Compound	Symmetry	Method	Remark	Net magnetic moment [μB per formula unit]
Y2MgCo2	Immm	DFT (r2SCAN)	-	0.00
lead manganese tungstate	C2/m	hybrid DFT (HSE06)	another spin order may be lower	5.0
Co3Si2	P-3m1	DFT (r2SCAN)	-	0.00
Mg3AsH	Pm-3m	DFT (r2SCAN)	-	0.00
WRe8C	Pmn2_1	DFT (r2SCAN)	-	0.00
La3GdCd12	P-6m2	hybrid DFT (HSE06)	another spin order may be lower	7.44
Ta2Co12AlGa	I4/mmm	DFT (r2SCAN)	another spin order may be lower	11.54
copper indium ditelluride	I-42d	r2SCAN+rVV10	-	0.00
Ag2PbAl2Sn3S8	P2_1/c	r2SCAN+rVV10	-	0.00
Cu15Zn8InSi8Te16S16	P1	r2SCANh	-	0.00
Ba2AcPaO6	R-3	r2SCAN+rVV10	-	0.00
RuAs3	Im-3	DFT (r2SCAN)	the magnetic order is undecided	0.17
KSrMnTaO6	F-43m	r2SCAN+rVV10	-	0.00
EuFe2Si2	I4/mmm	PBEsol+U+SOC	other calculations of this phase find no net moment	7.16
MnFeRuO6	P312	r2SCAN+U	-	1.00
NaMnTi2F11	C2/m	DFT (r2SCAN)	another spin order may be lower	5.00